Rh2CoSe2S2 (Imma) | PBEsol | polycrystalline transverse sound velocity: 2.504 km/s | Debye temperature (elastic): 328.9 K
silver zinc aluminum oxide AgZnAlO3 (P21/m) | r2SCAN | ΔH_f: -1.96 eV per atom
Fe(IO3)3 (P63) | r2SCAN | shortest I–O bond length: 1.79 Å | shortest Fe–O bond length: 2.00 Å
copper beryllium tin sulfide Cu2BeSnS4 (I-42m), free carriers (electrons) | r²SCAN+SOC (remark: The undoped crystal's own electrons and holes change the coefficient by 10 μV/K or more up to 10¹⁸ per cm³ at 600 K and up to 10¹⁹ at 900 K, and the second set's often at heavier doping and lower temperature too. Those values hang on the gap, and on giving electrons and holes the same relaxation time. r2SCAN usually makes a gap too narrow. HSE06 gives these bands a gap of 1.16 eV) | maximum power factor divided by relaxation time at 300 K: 7.6 ×10¹⁰ W/(m K² s) | maximum power factor divided by relaxation time at 600 K: 21 ×10¹⁰ W/(m K² s) | maximum power factor divided by relaxation time at 900 K: 36 ×10¹⁰ W/(m K² s)
praseodymium erbium sulfide PrErS3 (P21/m) | r2SCAN | density: 5.80 g/cm^3 | E_hull (compound itself excluded from the hull): -1 meV/atom
intermetallic FeCo2Ir (Fm-3m) | r2SCAN | ΔH_f: -0.06 eV per atom
calcium zinc gallium germanide CaZn2GaGe (Imm2) | r2SCAN | single-crystal elastic constant C44: 42.1 GPa | single-crystal elastic constant C55: 49.9 GPa | single-crystal elastic constant C66: 36.8 GPa
Al2GeO4 (Ama2), free carriers (electrons) | r²SCAN+SOC | thermoelectric power (TEP) at 900 K with doping of 1e+18 per cubic centimetre: -724 μV K⁻¹ | thermoelectric power (TEP) at 900 K with doping of 1e+19 per cubic centimetre: -526 μV K⁻¹ | thermoelectric power (TEP) at 900 K with doping of 1e+20 per cubic centimetre: -331 μV K⁻¹ | thermoelectric power (TEP) at 900 K with doping of 1e+21 per cubic centimetre: -150 μV K⁻¹
Rb3Mo2Cl9 (P63/mmc) | r²SCAN+U+rVV10 | K_0: 18 GPa
ZrPt8 (I4/mmm) | PBEsol | frequency of the lowest Γ-point optical mode (negative values denote imaginary frequencies): 94.25 cm-1
Pt2BaGeSb (P21/m) | r2SCAN | product of resistivity and electron mean free path along the least favourable axis: 39.4 ×10⁻¹⁶ Ω m²
sodium holmium hafnium sulfide Na3Ho3HfS8 (R-3m) | r2SCAN | electron effective mass in the ab plane: 0.51 m_e | effective mass of electrons along the crystallographic c axis: 1.8 m_e
AlAgP2S6 (C2) | r²SCAN+rVV10 and r²SCAN | Fröhlich polaron constant α of conduction electrons: 0.819 | polaron binding energy for electrons: 28 meV | electron polaron effective mass: 0.48 m_e | α_h: 1.20 | hole polaron stabilization energy: 41 meV | hole effective mass including the polaron correction: 1.0 m_e
intermetallic Sr3LaMg8 (R3m) | r2SCAN | ε_1 at 633 nm: -13 | ε″(633 nm): 8.8
I-42m Cu2HgGeS4(110) on Pnma YScO3(100) | r²SCAN+rVV10 | interface separation energy: 0.84 J m-2 | shortest nearest-neighbour distance across the interface: 1.87 Å | interface dipole potential step ΔV: 0.85 eV
gallium titanium oxide Ga2Ti2O7 (C2/m) | r2SCAN | modulus of rigidity: 66 GPa | Young modulus: 174 GPa
Cd5TeS4 (I-4m2), vacancy on the Te sublattice (V(Te)), Δμ at the growth limit of lowest defect ΔH_f | r²SCAN+rVV10 with HSE06 band edges | formation energy E_f of the defect with charge +2 for a Fermi level at the top of the valence band: -0.10 eV | formation energy E_f of the defect with charge +1 for a Fermi level at the top of the valence band: 0.69 eV | formation energy E_f of the defect with charge 0 for a Fermi level at the top of the valence band: 1.13 eV
magnesium nickel arsenide Mg2Ni3As (R-3m) | PBEsol+SOC | electronic density of states near the Fermi level (within about 0.4 eV): 0.502 states/eV per atom
intermetallic Ag3Ga (Imm2) | r2SCAN | ε_1 at 633 nm: -19 | ε″(633 nm): 17
C13H9N3O2 (P21) | r²SCAN+rVV10 | single-crystal elastic constant C11: 26.8 GPa | single-crystal elastic constant C12: 10.0 GPa | single-crystal elastic constant C13: 8.1 GPa | single-crystal elastic constant C22: 16.1 GPa | single-crystal elastic constant C23: 8.7 GPa | single-crystal elastic constant C33: 21.1 GPa
iron tantalum niobium selenide FeTaNb2Se10 (Pm) | r²SCAN+rVV10 | mean atomic volume: 22.1 Å³/atom
LaAlGe (P63/mmc), Sr substituting for La (site 1 of 2), 1 in 12 | r2SCAN | cell length a: 4.274 Å | unit-cell parameter c: 18.07 Å | average distance from the dopant site to its 12 nearest neighbors: 3.363 Å | atomic volume change ΔΩ/Ω_0: 0.444 %
intermetallic CaMg2Ag4 (I4/mmm) | PET-OMAD-S (machine-learned potential) | G_H: 24.65 GPa | Young's modulus E in the Hill approximation: 65.08 GPa | elastic stiffness c11: 100.8 GPa | elastic stiffness c12: 54.18 GPa | elastic stiffness c13: 31.54 GPa | elastic stiffness c33: 107.7 GPa
intermetallic LaCu4In (F-43m) | SevenNet-0 (machine-learned potential) (remark: without LO-TO splitting) | maximum zone-center phonon frequency (no LO-TO splitting): 221 cm-1
rhombohedral Al2O3(01-12)/TiO2(100) (P42/mnm) | r²SCAN+rVV10 with HSE06 band edges | valence band offset (film relative to the substrate): -0.564 eV | conduction band offset (film relative to the substrate): 4.26 eV
Y2IrAu3Ga4 (P-4m2) | r2SCAN | calculated band gap including spin-orbit coupling: 0.00 eV
intermetallic Ca2Rh (I4/mmm) | optB88-vdW | ΔH_f: -0.43 eV per atom
thallium silver protactinium selenide Tl3Ag2PaSe6 (C2/m) | r²SCAN+rVV10 | interband ε_2 at 3 eV: 7.8 | interband ε_2 at 5 eV: 11
Ti2Fe3Sn2 (R3m) | r2SCAN | Ti 3d partial density of states at the Fermi level per eV per Ti atom: 0.49 | Fe 3d partial density of states at the Fermi level per eV per Fe atom: 1.04 | Sn 5s partial density of states at the Fermi level per eV per Sn atom: 0.014 | Sn 5p partial density of states at the Fermi level per eV per Sn atom: 0.22
thallium tin fluoride Tl2SnF6 (P-3m1) | r2SCAN | frequency of the highest phonon mode: 575 cm-1 | highest zone-center longitudinal optical phonon frequency: 575 cm-1 | centroid of the phonon DOS: 207 cm-1 | Debye temperature Θ_D based on the mean phonon frequency ⟨ω⟩: 397 K | widest phononic band gap: 170 cm-1 | ZPVE: 38.5 meV/atom
zinc-blende BP (F-43m), (311) surface | r2SCAN (remark: may be polar) | surface energy σ: 2.20 J m-2
C26H29NO6 (P1) | r2SCAN | r2SCAN band gap without spin-orbit coupling: 3.73 eV